DFT results

At the r2SCAN level, NaCuPS4 (I4/mcm) shows an ab-plane hole mass of 1.5 m₀ and a hole effective mass along [001] of 0.39 m₀.
According to r2SCAN, Cs2RbAl3F12 (R-3m) has an ab-plane hole mass of 17 m₀ and a hole effective mass along [001] of 13 m₀.
At the r2SCAN level, CuScSe2 (P21/c, monoclinic) shows a hole effective mass at 10 degrees from the crystallographic c direction of 0.45 m₀, a hole effective mass along b of 0.58 m₀ and an effective hole mass along a direction tilted 10° from the normal to the b–c plane of 0.92 m₀.
According to r2SCAN+rVV10, Zn2IBr3 (Pmm2, orthorhombic) has a hole effective mass along a of 0.33 m₀ and a hole effective mass along b of 3.5 m₀.
According to r2SCAN+rVV10, LaPrH2Cl4 (P-6m2, hexagonal) has an ab-plane hole mass of 4.1 m₀ and a hole effective mass along [001] of 28 m₀.
At the r2SCAN level, K2P2O5F2 (C2/c, monoclinic) shows a hole effective mass along b of 12 m₀ and a hole effective mass at 2 degrees from the crystallographic c direction of 16 m₀.
According to r2SCAN+U, KVHSe2O7 (P21/m, monoclinic) has a hole effective mass along b of 22 m₀ and a m* of holes at 3° from the a-axis of 30 m₀.
According to r2SCAN, Sr2NpO2N2 (I4/mmm, tetragonal) has an ab-plane hole mass of 0.31 m₀.
At the r2SCAN+rVV10 level, RbInP2S7 (C2) shows a hole effective mass along b of 0.92 m₀, an effective hole mass along a direction tilted 12° from the normal to the b–c plane of 1.9 m₀ and a hole effective mass at 12 degrees from the crystallographic c direction of 8.4 m₀.
At the r2SCAN level, RbNaPuO3 (P21/m) shows a hole effective mass at 22° from [10−1] of 29 m₀.
At the r2SCAN level, CoCr2SeS3 (Imm2, orthorhombic) shows a hole effective mass along a of 0.49 m₀, a hole effective mass along b of 0.90 m₀ and a hole effective mass along [001] of 1.0 m₀.
At the r2SCAN level, Li2PbUO6 (R3, rhombohedral) shows an ab-plane hole mass of 1.6 m₀ and a hole effective mass along [001] of 1.2 m₀.
According to r2SCAN+rVV10, K2BaPaTe4 (P2/m, monoclinic) has a hole effective mass along b of 19 m₀.
At the r2SCAN level, Pb4Ti2Ta2O13 (Imm2, orthorhombic) shows a hole effective mass along a of 0.97 m₀, a hole effective mass along [001] of 3.5 m₀ and a hole effective mass along b of 5.7 m₀.
According to r2SCAN+rVV10, C6H12F6O8S4Sr (C2/c) has a hole effective mass at 2 degrees from the crystallographic c direction of 18 m₀.
At the r2SCAN+U level, dolomite-type CaCo(CO3)2 shows an ab-plane hole mass of 2.4 m₀ and a hole effective mass along [001] of 9.1 m₀.
According to r2SCAN+rVV10, C12H12BiCl3N2 (P-1, triclinic) has an effective mass of holes at 15° to the b-axis of 2.7 m₀, a hole effective mass at 18° from [101] of 5.5 m₀ and a hole effective mass at 5° from [10−1] of 20 m₀.
According to r2SCAN, Ca2B8O13(OH)2 (P-1) has a hole effective mass at 19° from [101] of 8.0 m₀, a hole effective mass at 19° from [11−1] of 37 m₀ and a hole effective mass at 23° from [1−1−1] of 39 m₀.
At the r2SCAN+rVV10 level, BiSb3S6 (P21/m, monoclinic) shows a hole effective mass along b of 1.4 m₀, a hole eff. mass (7° from ab-plane normal) of 1.7 m₀ and a m* of holes at 7° from the a-axis of 3.8 m₀.
According to r2SCAN+U+rVV10, KCdFeCl5 (C2/c, monoclinic) has a hole effective mass at 5° from [10−1] of 14 m₀ and a hole effective mass at 9° from [101] of 24 m₀.
According to r2SCAN+rVV10, AsSe2 (C2/m, monoclinic) has a hole effective mass along b of 0.14 m₀, a hole effective mass along a of 0.25 m₀ and an out-of-plane hole effective mass (⊥ ab) of 24 m₀.
At the r2SCAN level, Rb3Zn2PdF9 (P-3m1, trigonal) shows an ab-plane hole mass of 2.2 m₀.
According to r2SCAN+rVV10, Sr3TeSe2 (Immm) has a hole effective mass along a of 0.31 m₀, a hole effective mass along [001] of 0.88 m₀ and a hole effective mass along b of 1.4 m₀.
At the r2SCAN+rVV10 level, Na2TaNbTe4 (P-6m2, hexagonal) shows an ab-plane hole mass of 0.36 m₀ and a hole effective mass along [001] of 2.6 m₀.
According to r2SCAN+rVV10, Rb5TlI6 (C2/m, monoclinic) has a hole effective mass at 6° from [101] of 3.7 m₀, a hole effective mass at 6° from [10−1] of 7.1 m₀ and a hole effective mass along b of 14 m₀.
At the r2SCAN+rVV10 level, Tl3As2Br9 (Cm, monoclinic) shows a hole eff. mass (8° from ab-plane normal) of 0.67 m₀, a hole effective mass along b of 1.9 m₀ and a m* of holes at 8° from the a-axis of 2.4 m₀.
At the r2SCAN level, Rb2KF6 (Pm, monoclinic) shows an out-of-plane hole effective mass (⊥ ab) of 2.9 m₀.
At the r2SCAN level, BaCa2WN4 (Pmn21) shows a hole effective mass along a of 0.89 m₀, a hole effective mass along [001] of 4.4 m₀ and a hole effective mass along b of 9.9 m₀.
According to r2SCAN, Cs2Th(AsO4)2 (I41/amd) has an ab-plane hole mass of 2.0 m₀ and a hole effective mass along [001] of 15 m₀.
At the r2SCAN+rVV10 level, PtSnS4 (P2/m, monoclinic) shows a hole effective mass at 4 degrees from the crystallographic c direction of 0.41 m₀, a hole effective mass along b of 2.4 m₀ and an effective hole mass along a direction tilted 4° from the normal to the b–c plane of 3.1 m₀.
At the r2SCAN+U level, NiFeNbO4F2 (Pm, monoclinic) shows a hole effective mass along b of 6.4 m₀ and a hole effective mass along a of 18 m₀.
According to r2SCAN, CmFeAsO (P4/nmm) has an ab-plane hole mass of 0.48 m₀ and a hole effective mass along [001] of 8.5 m₀.